We ran r²SCAN+rVV10 on K₃Au₂Hg (Cmcm) and found that its unit-cell volume (24 atoms) is 787.4 Å³ and its volume per atom is 32.81 Å³. We ran r²SCAN+rVV10 on Cu₂RuS₃ (P1) and found that its unit cell volume (72 atoms) is 1048 Å³.